Computed values

Within r2SCAN, a (102) slab of Bi2 Cu2 O2 S1 Te1 (space group P4mm) (Cu-terminated, with O and S beneath) is found to have an electron work function of 3.83 eV.